Within HSE06 + SOC, Al0.5625Ga0.4375Sb/InP0.375Sb0.625 on InP0.375Sb0.625(001) is found to have a valence band offset ΔE_v (positive if lower in InP0.375Sb0.625) of 0.0424 eV and a computed band gap of Al0.5625Ga0.4375Sb of 0.987 eV.
Within r²SCAN+rVV10 with HSE06 band edges, a Cmce BaB2Se6 (001)/Pnma Sb2S3 (100) stack is found to have a valence band offset ΔE_v (positive if lower in Sb2S3) of -0.262 eV and a conduction band offset ΔE_c (positive if lower in Sb2S3) of 0.543 eV.
Within r2SCAN, Cu3FeCr8Se16 (P-4m2) is found to have a saturation magnetisation μ_0M_s of 0.37 T and a P(E_F) of 40 %.
ZrMn2O6 (P-31m) (P = 10 GPa) was studied in MACE-MPA-0 (machine-learned potential) (remark: not the ground state), where its frequency of the lowest Γ-point optical mode (negative values denote imaginary frequencies) equals 170.8 1/cm.
Within PBEsol, Ag2BiSb (Pmma) (superlattice, 1/1 stacking) is found to have a real part of the complex refractive index at 193 nm of 0.811 and a 193 nm extinction coefficient of 1.938.
veszelyite (Cu2Zn(PO4)(OH)3·2H2O) was studied in r²SCAN+U, where its V_zz at the Zn nucleus equals -1.78 ×10²¹ V/m², its asymmetry parameter η of the Zn EFG tensor equals 0.52, its Zn quadrupolar coupling constant C_Q (absolute value) equals 5.26 MHz, its highest ν_NQR(Zn) equals 1.51 MHz, its V_zz at the P nucleus equals -0.54 ×10²¹ V/m² and its asymmetry parameter η of the P EFG tensor equals 0.30.
BiCuSnS4 (Imma) was studied in r2SCAN, where its centroid of the occupied Sn 5s PDOS (E_F = 0) equals -8.31 eV, its 5p orbital population per Sn atom (occupied states) equals 1.9, its 3p orbital population per S atom (occupied states) equals 4.7 and its centroid of the occupied S 3p PDOS (E_F = 0) equals -3.21 eV.
K(H3PO4)(H2PO4) (P21/c) was studied in r2SCAN, where its rms displacement of P along the a axis at 298 K equals 0.137 Å, its rms vibrational amplitude of P in the b direction at 298 K equals 0.156 Å, its rms displacement of P along c at 298 K equals 0.135 Å, its rms displacement of O along the a axis at 298 K equals 0.174 Å, its rms vibrational amplitude of O in the b direction at 298 K equals 0.194 Å and its rms displacement of O along c at 298 K equals 0.166 Å.
Within HSE06 + SOC, cubic InN is found to have an electron DOS mass m_de of 0.052 m_e, a conduction band effective density of states N_c at 300 K of 3e+17 cm^-3, a valence-band hole effective mass of 1.0 m_e, a density of states effective mass of holes of 2.2 m_e and an effective density of states for holes at T = 300 K of 8.3e+19 cm^-3.
A substitutional B impurity at the C site in LiCoC4O4 (P-43m) (dopant: B, 6.25%) was studied in HSE06, where its computed energy gap between occupied and unoccupied states equals 2.352 eV, its total magnetization of the cell equals 1 Bohr magnetons and its maximum atom-resolved spin moment equals 0.601 Bohr magnetons.
Ba3Pb3Sr2Ta4O18 (P-6) was studied in LDA (remark: doubtful: it includes the strain energy of another functional's geometry), where its enthalpy of mixing ΔH_mix from the P63/m end members Ba3SrTa2O9 and Pb3SrTa2O9 equals 5.212 meV/atom.
Within r2SCAN, CoPdP (100) (P4/nmm) (8.9-Å-thick slab) is found to have a surface energy of 1.78 J/m^2.
Within LDA, CsPbF3 (R3c) (remark: doubtful: it includes the strain energy of another functional's geometry) is found to have a formation energy of -2.64 eV per atom.
HfTe4 (P4/mcc) was studied in r2SCAN, where its electron–phonon coupling constant λ equals 0.17, its proportion of the total e-ph coupling strength λ carried by the three lowest-lying branches equals 33 %, its SC transition temperature (Tc) equals 0.00 K, its anisotropic superconducting transition temperature equals 0.00 K, its Sommerfeld constant γ including the electron-phonon factor (1 + λ) equals 1.6 mJ/(K² mol of formula units) and its spin-summed Fermi-level DOS equals 0.12 per eV per atom.
CuCr(PO4)2 (P2_1/m) was studied in r²SCAN+U, where its formation energy equals -2.06 eV per atom.
Within r2SCAN, YZn12 (I4/mmm) is found to have an avg. Im ε_inter for λ from 800 to 2500 nm of 42.
Within r²SCAN + SOC, TiNi9Zn2 (P4/mmm) is found to have a magnetocrystalline anisotropy constant of 0.084 MJ/m³, a magnetocrystalline anisotropy (MCA) of 0.0087 meV per magnetic atom, a magnetic anisotropy field H_K of 0.83 T, a magnetic hardness parameter of 1.28, a theoretical maximum energy product of 13 kJ/m³ and a spin-only magnetisation of 0.25 T.
Hf3NiRh2Al3 (P-62m) was studied in r2SCAN, where its interband imaginary permittivity ε″ at 0.5 eV equals 34, its interband imaginary permittivity ε″ at 0.75 eV equals 15, its interband imaginary permittivity ε″ at 1 eV equals 25, its interband imaginary permittivity ε″ at 1.25 eV equals 37, its interband imaginary permittivity ε″ at 1.5 eV equals 34 and its interband imaginary permittivity ε″ at 2 eV equals 21.
A neutral Si vacancy in CaPdAlSi2 (I-4m2) (supercell size: 45 atoms, reference: pure elements) was studied in SevenNet-l3i5 (machine-learned potential), where its defect formation energy equals 0.57 eV.
Within r²SCAN+rVV10 with HSE06 band edges, a substitutional F impurity at the Se site in Rb2CuTaSe4 (Fddd) is found to have a number of unpaired electrons (q = +1) of 0.00, a number of unpaired electrons (q = 0) of 1 and a number of unpaired electrons (q = -1) of 0.00.
Within r2SCAN, Zr2NiGa8 (P4/mmm) is found to have a reflectivity (450 nm) of 56 %, a reflectivity (550 nm) of 56 %, a reflectivity (633 nm) of 56 % and a reflectivity (650 nm) of 57 %.
Ag2BiAsTe4 (P2/m) was studied in r²SCAN+rVV10, where its C_abs/V of a small sphere in water (400–700 nm) equals 5.7 μm²/μm³ and its C_abs/V of a small sphere in water (700–1350 nm) equals 0.98 μm²/μm³.
Within PET-MAD-S 1.6 (machine-learned potential), MgGeP2 (R3m) is found to have a formation energy of -0.26 eV per atom.
Within r²SCAN+rVV10 with HSE06 band edges, a P6_3/mmc Ti2AlN (0001) contact to Pbcm CaNb2O4 (010) (remark: this method failed a lab check: a barrier's change between two metals on one substrate) is found to have an n-type barrier height of 2.07 eV and a p-type barrier height of 0.03 eV.
CrIrO4 (P2/c) was studied in r²SCAN+U, where its mean Bader basin volume V_Bader of Cr equals 7.4 Å³, its mean Bader basin volume V_Bader of Ir equals 11.4 Å³ and its mean Bader basin volume V_Bader of O equals 10.4 Å³.
Within r²SCAN+rVV10 with HSE06 band edges, an I4/mcm TlInTe2 (110)/P2_1/c HfO2 (11-1) stack is found to have a valence band offset ΔE_v (positive if lower in HfO2) of 3.08 eV and a conduction band offset ΔE_c (positive if lower in HfO2) of -1.67 eV.
Within r2SCAN, La3ZnAlS7 (P63) is found to have a powder d_eff of 2.62 pm/V, a maximum SHG coefficient d for parallel pump and harmonic polarizations of 3.00 pm/V and a nonlinear optical Miller delta δ_M of 0.019 pm/V.
Within r²SCAN+rVV10, SrBi2SnS6 (R3) (temp. 300 K) is found to have a percentage ratio of third-order to harmonic forces under classical thermal sampling of 20, a four-phonon share of heat-carrying phonon scattering in per cent of 9 and a tunnelling contribution as a percentage of thermal conductivity of 22.
Within r²SCAN+rVV10, Ba3GdInS6 (R-3c) is found to have a local magnetic moment on Gd of 6.97 Bohr magnetons.
Au3AgPb4 (R3) (in the unit cell of Au3AgSn4) was studied in PBEsol, where its avg. NN distance r_NN equals 2.835 Å and its mean first-shell distance ⟨R⟩ for the Pb site equals 2.956 Å.
Within r²SCAN+rVV10, C6H24B2CrN2 (C2/c) is found to have a Bader partial charge averaged over N sites of -1.12 e, a Bader partial charge averaged over H sites of -0.18 e, a Bader partial charge averaged over Cr sites of 1.32 e, a Bader partial charge averaged over B sites of 1.78 e and a Bader partial charge averaged over C sites of 0.27 e.
KLi2SbS4 (I-42m) was studied in r2SCAN, where its V_zz at the S nucleus equals 19.4 ×10²¹ V/m², its asymmetry parameter η of the S EFG tensor equals 0.14, its S quadrupolar coupling constant C_Q (absolute value) equals 32.6 MHz and its highest ν_NQR(S) equals 16.4 MHz.